DFT results

We ran DFT (PBEsol) on BaSr2MgTe4 (P2/m, no. 10) and found that its average distance from the Mg site to its 6 nearest neighbors is 3.147 angstrom.